Calculated properties

formula; space group; method; E above hull [meV per atom]; cohesive energy Ec [eV/atom]; DOS at the Fermi level [per eV per atom]; bare Sommerfeld coefficient [mJ/(mol K²)]; volumetric mass density [g/cm3]
Rh13 Ru3; Amm2, No. 38; DFT-r2SCAN; 19; 5.59; 1.14; 42.9; 12.46